Calculations on the Ti-Pd-In compound Ti3Pd4In (space group Pmma) with DFT (r2SCAN) yield a principal EFG component Vzz at the In site of 2.25 ×10²¹ V/m², an asymmetry parameter of the electric field gradient at In of 0.68, a magnitude of CQ(In) of 42.1 MHz and a highest-frequency In NQR line of 6.74 MHz. Calculations on NbPTe3Se (space group P1) with r²SCAN+rVV10 yield an atomic volume of 25.6 Å3/atom. With r²SCAN+U, we obtain for barium plutonium titanium oxide (Ba2PuTiO6) (space group Fm-3m) a ΔEf of -3.38 eV/atom. Calculations on the Rh-Zn-Al compound Rh5Zn4Al (space group P4/mmm) with DFT (r2SCAN) yield a density of electronic states at εF of 0.38 per eV per atom.